Formula, Space group, Case, Method, Remark, Result
Ag2 La3 Sn4, No. 12, -, r2SCAN, -, ε′(633 nm) 1.8; Im(ε) at 633 nm 19
Mo1 Te6 Ti2, No. 12, -, r2SCAN+rVV10, -, N(E_F) including spin-orbit coupling 0.36 per eV per atom
Li2Tl2PuS4, C2/m, -, r2SCAN, -, VBM offset between the two spin channels 0.29 eV; opposite-spin conduction band edge above the CBM 1.18 eV
In3GaO6, Cmc21, -, r2SCAN, -, electron effective mass along [001] 0.20 m_e; electron effective mass along a 0.20 m_e; electron m* (∥ b) 0.21 m_e
Ta5VCN5, P3m1, "Sn substituting for V, 1 in 4", PBEsol+DMFT, -, largest long-lived d-shell local moment in the paramagnetic state 0.317 Bohr magnetons; instantaneous d-shell moment (maximum over sites) 1.743 Bohr magnetons
P6_3/mmc Ti (10-10) deposited on P6_3mc BeO (11-20), -, -, r2SCAN+rVV10, this method failed a lab check: work of separation, ideal work of separation (W_sep) 1.46 J m-2
Ag1 Br1 Cl4 Sn2, No. 12, -, r2SCAN+rVV10, -, distance to the convex hull 32 meV atom⁻¹; atomisation energy per atom 3.09 eV/atom; calculated density 4.75 g/cm3; formation energy per atom including spin-orbit coupling -0.981 eV/atom
Br6 H2 W1, No. 15, -, r2SCAN+U+rVV10, -, electron effective mass along [001] 6.2 m_e
Al1 Cr1 Ru1 Ti1, No. 216, -, r2SCAN, -, elastic shear modulus 112 GPa; elastic modulus 278 GPa; negative ratio of transverse to axial strain 0.24; calculated density 6.67 g/cm3; bulk modulus B 178 GPa; universal anisotropy factor A_U 0.13
single-layer GeS in contact with RhTe2, -, -, r2SCAN+rVV10 with HSE06 band edges, "this method failed a lab check: a barrier's change between two contacts, against spectra", n-type Schottky barrier 1.71 eV; p-type Schottky barrier 0.688 eV
Fe1 Ga1 V2, No. 216, -, r2SCAN, -, Im ε_inter at ħω = 0.5 eV 38; Im ε_inter at ħω = 0.75 eV 25; Im ε_inter at ħω = 1 eV 27; Im ε_inter at ħω = 1.25 eV 39; Im ε_inter at ħω = 1.5 eV 34; Im ε_inter at ħω = 2 eV 26
β-niobium(V) oxynitride, -, "(100) surface plane, terminated by O over Nb", r2SCAN, -, outward relaxation of surface O atoms relative to the slab center -0.05 Å